According to r2SCAN, the (2 1 1) face of NaMg₄Sn₂ (space group P4₂/mnm) has a workfunction of 3.9 eV. At the r2SCAN level, Ti₃WN₄ (space group Pm3̄m) shows a N(E_F) with SOC of 0.49 per eV per atom and a spin-orbit-corrected cohesive energy E_coh of 6.52 eV/atom. At the r²SCAN+rVV10 level, CsRbY2S4 (space group P-6m2) shows a convex hull distance ΔE_hull of 0.0 meV per atom, an E_coh of 5.01 eV/atom and a ρ of 3.92 g/cm3. At the r2SCAN level, ReIr₃ (space group P6₃/mmc) shows a minimum optical phonon frequency ω_min at the Γ point (imaginary modes negative) of 88.67 cm-1. According to r²SCAN+rVV10, the (1 1 3) face of AgBr₂ (space group P4/nmm) has a γ_surf of 0.2 J/m^2. At the r2SCAN level, MnFeCuGe₂ (space group Pmma) shows a Drude plasma frequency of 4.30 eV, a root-mean-square Fermi velocity of 4.68 ×10⁵ m/s, a figure of merit ρ_0λ of 14.9 ×10⁻¹⁶ Ω m², a smallest principal plasma frequency of 3.49 eV, a maximum plasma energy ħω_p of 5.25 eV and a ρλ product along the best axis of 10.8 ×10⁻¹⁶ Ω m². At the r²SCAN+rVV10 level, CrTa2SeS5 (space group Cm) shows a magnetic moment of 0.2 Bohr magnetons per atom. At the Boltzmann equation in the hybrid HSE06 level, beta′-MoO₃ shows a wave-like tunneling fraction of κ_L at 300 K from the Boltzmann transport equation with HSE06 of 21.80 %, a ratio of maximum to minimum directional lattice thermal conductivity at 300 K from the Boltzmann transport equation with HSE06 of 2.44, a lowest principal lattice thermal conductivity κ_lat at T = 300 K with the HSE06 hybrid functional of 3.08 W/m·K, a mean frequency-normalised phonon linewidth at 300 K from HSE06 Boltzmann transport of 3.57 % and a direction-averaged lattice thermal conductivity κ_lat at 300 K from the HSE06 phonon BTE of 4.74 W/m·K. According to r2SCAN, La₆AmO₁₂ (space group R3̄) has a magnetic moment of 0.0 Bohr magnetons per atom. At the r2SCAN level, LiBa₂Al(CN₂)₄ (space group P2₁2₁2₁) shows a n(Ba 5p) per atom summed over filled states of 6.0, a normalized first moment of the occupied Ba 5p projected density of states about the VBM of -11.21 eV, a n(Al 3p) per atom summed over filled states of 0.9, a normalized first moment of the occupied Al 3p projected density of states about the VBM of -5.31 eV, a n(C 2p) per atom summed over filled states of 1.9 and a normalized first moment of the occupied C 2p projected density of states about the VBM of -4.41 eV. At the r2SCAN level, Ta₂RhAu (space group I4/mmm) shows an average interband ε₂ between 800 and 2500 nm of 36. According to r2SCAN, TiVCo₂Sb₂ (space group P4̄m2) has a ρ of 7.703 g/cm3, an average nearest-neighbour interatomic distance of 2.525 Å, an a-axis length of 4.119 Å, a lattice parameter c of 5.848 Å and a ⟨d_NN⟩ (Ti site, 4-fold coordination) of 2.526 Å. According to r2SCAN, La2RhGe (space group P21/m) has an EFG V_zz (Rh) of -16.4 ×10²¹ V/m², an asymmetry parameter η of the Rh EFG tensor of 0.93, an EFG V_zz (Ge) of 3.35 ×10²¹ V/m², an asymmetry parameter η of the Ge EFG tensor of 0.43, a Ge NQCC (absolute value) of 15.9 MHz and a highest pure quadrupole resonance frequency of germanium of 2.61 MHz. According to r2SCAN, the (Va_Ga–W_In) defect complex in InGaZnO₄ (space group P2/m) (compositionally ordered alloy) (remark: W_In–v_Ga can rearrange into a lower defect) has an E(2+/+) - E_VBM of -0.10 eV. At the r²SCAN+rVV10 level, tetragonal WB(001) on tetragonal Pa(101) shows a work of separation of 4.27 J/m^2, a shortest distance across the interface of 2.46 Å and a ΔΦ (WB relative to Pa) of 1.04 eV. According to r²SCAN+rVV10, Ba₂InTeSe₅ (space group Cmc2₁) has a ΔE_f of -1.3 eV/atom. At the LDA level, VMoC₂ (space group P3m1) ((2+2) SL) shows an average DOS within approximately ±0.4 eV of the Fermi level of 0.635 states/eV per atom. At the r2SCAN level, Y₁₅Ge₃₂ (space group P321) shows a rigidity modulus of 44 GPa and a Young's modulus of elasticity of 112 GPa. According to r²SCAN+rVV10, C₃₀H₃₀O₆S₂ (space group C2) has a convex hull distance ΔE_hull of 228 meV per atom, an E_coh of 4.91 eV/atom and a ρ of 1.44 g/cm3. According to HSE06, Y2O2(O2) (space group C2/m) has a computed min. direct gap of 5.91 eV and a computed E_gap with SO coupling of 5.74 eV. According to r²SCAN+U, BaAgFeF7 (space group Cc) has an electron effective mass m* of 43.00 mₑ. At the r2SCAN level, SrCa(SO₄)₂ (space group P3̄m1) shows a Bader volume averaged over Sr sites of 17.1 Å^3, a Bader volume averaged over Ca sites of 12.4 Å^3, a Bader volume averaged over S sites of 3.4 Å^3 and a Bader volume averaged over O sites of 16.6 Å^3. According to HSE06, the (Zr_Al–Zn_Al) defect complex in alpha-Al₂O₃ (space group R3̄c) has an E_bind (energy cost of separating the pair) for Zn_Al⁺ + Zr_Al⁺ → (Zn_Al-Zr_Al)²⁺ of -0.17 eV, an E_bind (energy cost of separating the pair) for Zn_Al⁰ + Zr_Al⁺ → (Zn_Al-Zr_Al)⁺ of 0.28 eV, an E_bind (energy cost of separating the pair) for Zn_Al⁻ + Zr_Al⁺ → (Zn_Al-Zr_Al)⁰ of 0.72 eV and an E_bind (energy cost of separating the pair) for Zn_Al⁻ + Zr_Al⁰ → (Zn_Al-Zr_Al)⁻ of 0.23 eV. According to r2SCAN, Sr2ScUS6 (space group P21/c) has an electron effective mass m_e* along the c direction of 2.0 mₑ, an electron m* (∥ b) of 3.3 mₑ and an effective electron mass along a* of 46 mₑ.